First-principles data

[r2SCAN] NaBaP3O6N3H3 (space group C2/m): mean on site force constant (Na) = 46 N/m, mean on site force constant (Ba) = 99 N/m, mean on site force constant (P) = 973 N/m, mean on site force constant (O) = 349 N/m, mean on site force constant (N) = 611 N/m, mean on site force constant (H) = 250 N/m
[r2SCAN] Sc3PbC (space group Pm-3m): mean on site force constant (Sc) = 137 N/m, mean on site force constant (Pb) = 96 N/m, mean on site force constant (C) = 173 N/m
[r²SCAN+rVV10] KCdAs (space group P4/nmm): mean on site force constant (K) = 33 N/m, mean on site force constant (Cd) = 68 N/m, mean on site force constant (As) = 82 N/m
[r2SCAN] TiTa2C3 (space group Immm): mean on site force constant (Ti) = 205 N/m, mean on site force constant (Ta) = 269 N/m, mean on site force constant (C) = 262 N/m
[r²SCAN+U] Sr4CrTaO8 (space group Cmmm): mean on site force constant (Sr) = 114 N/m, mean on site force constant (Cr) = 378 N/m, mean on site force constant (Ta) = 555 N/m, mean on site force constant (O) = 184 N/m
[r²SCAN+U] Mn3Ga2O8 (space group C2/m): mean on site force constant (Mn) = 397 N/m, mean on site force constant (Ga) = 282 N/m, mean on site force constant (O) = 241 N/m
[r2SCAN] monobasic lead sulfate (space group C2/m): mean on site force constant (Pb) = 113 N/m, mean on site force constant (S) = 1152 N/m, mean on site force constant (O) = 287 N/m
[r2SCAN] CaCuMg30O32 (space group P4/mmm): mean on site force constant (Ca) = 269 N/m, mean on site force constant (Cu) = 196 N/m, mean on site force constant (Mg) = 188 N/m, mean on site force constant (O) = 196 N/m
[r²SCAN+rVV10] Ca4Se3S (space group P4/mmm): mean on site force constant (Ca) = 83 N/m, mean on site force constant (Se) = 93 N/m, mean on site force constant (S) = 78 N/m
[r²SCAN+U] BaCrAsO6 (space group P312): mean on site force constant (Ba) = 82 N/m, mean on site force constant (Cr) = 511 N/m, mean on site force constant (As) = 511 N/m, mean on site force constant (O) = 239 N/m
[r2SCAN] La3NiPd2Sn3 (space group P-62m): mean on site force constant (La) = 97 N/m, mean on site force constant (Ni) = 66 N/m, mean on site force constant (Pd) = 50 N/m, mean on site force constant (Sn) = 99 N/m
[r²SCAN+rVV10] Ba3Mg2Cu2Sb4 (space group P-3m1): mean on site force constant (Ba) = 61 N/m, mean on site force constant (Mg) = 73 N/m, mean on site force constant (Cu) = 48 N/m, mean on site force constant (Sb) = 96 N/m
[r2SCAN] Na3NpO4(OH)2·2H2O (space group P21/c): mean on site force constant (Na) = 47 N/m, mean on site force constant (Np) = 908 N/m, mean on site force constant (O) = 303 N/m, mean on site force constant (H) = 239 N/m
[r2SCAN] zirconium germanate (space group I4_1/amd): mean on site force constant (Zr) = 336 N/m, mean on site force constant (Ge) = 604 N/m, mean on site force constant (O) = 270 N/m
[r²SCAN+rVV10] ScSiSe3 (space group R-3): mean on site force constant (Sc) = 119 N/m, mean on site force constant (Si) = 266 N/m, mean on site force constant (Se) = 123 N/m
[r2SCAN] TbN (space group Fm-3m): mean on site force constant (Tb) = 201 N/m, mean on site force constant (N) = 137 N/m
[r2SCAN] La4Bi2O9 (space group P1): mean on site force constant (La) = 200 N/m, mean on site force constant (Bi) = 237 N/m, mean on site force constant (O) = 125 N/m
[r²SCAN+U] CaCoSi2O6 (space group C2/c): mean on site force constant (Ca) = 129 N/m, mean on site force constant (Co) = 184 N/m, mean on site force constant (Si) = 725 N/m, mean on site force constant (O) = 317 N/m
[r2SCAN] MgCd4O5 (space group I-4): mean on site force constant (Mg) = 202 N/m, mean on site force constant (Cd) = 146 N/m, mean on site force constant (O) = 166 N/m
[r²SCAN+rVV10] AgScZrSe4 (space group Imma): mean on site force constant (Ag) = 64 N/m, mean on site force constant (Sc) = 113 N/m, mean on site force constant (Zr) = 131 N/m, mean on site force constant (Se) = 115 N/m
[r²SCAN+rVV10] dehydroxylated pyrophyllite (Al2Si4O11) (space group P-1): mean on site force constant (Al) = 427 N/m, mean on site force constant (Si) = 773 N/m, mean on site force constant (O) = 391 N/m
[r2SCAN] PrRu2P2 (space group I4/mmm): mean on site force constant (Pr) = 81 N/m, mean on site force constant (Ru) = 268 N/m, mean on site force constant (P) = 192 N/m
[r2SCAN] MgGeF6 (space group R-3): mean on site force constant (Mg) = 182 N/m, mean on site force constant (Ge) = 618 N/m, mean on site force constant (F) = 171 N/m
[r2SCAN] CaBi2O6 (space group P-31m): mean on site force constant (Ca) = 94 N/m, mean on site force constant (Bi) = 463 N/m, mean on site force constant (O) = 177 N/m